Computed values

Task: estimate the DFT (r2SCAN) result for Cs₂PtH₄ in P4₂/mnm.
Answer: volume of the unit cell (14 atoms) 337.0 Å³

Task: estimate the DFT (r2SCAN) result for wurtzite-stannite Cu₂ZnGeTe₄.
Answer: volume of the unit cell (16 atoms) 434.4 Å³

Task: estimate the DFT-PBEsol result for SrMgZn in P4/nmm.
Answer: unit cell volume 163.2 Å³, number of atoms in the cell 6 and volume per atom 27.20 Å³

Q: What does DFT-PBEsol give for Dy₄Cd in I4/mmm?
A: The conventional cell volume (10 atoms) is 276.8 Å³ and the volume per atom is 27.68 Å³.

Q: What does DFT (r2SCAN) give for Ho5SiS5 in C2/m?
A: The cell volume is 513.0 Å³, the number of atoms in the cell is 22 and the volume per atom is 23.32 Å³.

Task: estimate the PET-OMat-S+D3(BJ) (machine-learned potential) result for C6Cl6 in P21/c.
Answer: cell volume V (24 atoms) 451.5 Å³ and volume per atom 18.81 Å³

Task: estimate the DFT (LDA) result for Bi₃S₃O₂ in I4/mmm.
Answer: conventional cell volume (32 atoms) 645.9 Å³

Q: What does DFT (r2SCAN) give for Li₂AgSb in F4̄3m?
A: The unit cell volume (Z = 4) is 289.8 Å³.